Computed values

Calculations on cubic zinc sulphide with PBE yield a cell volume of 161.0 Å³ and a number of atoms in the cell of 8.
Calculations on CaAg<sub>2</sub>TeSe<sub>4</sub> (space group #74) with r2SCAN yield a unit cell volume (Z = 4) of 764.7 Å³ and a volume per atom of 23.90 Å³.
Calculations on NiSiP<sub>2</sub> (space group #71) with r2SCAN yield a volume of the unit cell (Z = 8) of 480.0 Å³ and a volume per atom of 15.00 Å³.
With HSE06, we obtain for Zr<sub>2</sub>CrWTa<sub>4</sub>C<sub>8</sub> (space group #2) a unit cell volume (16 atoms) of 178.5 Å³.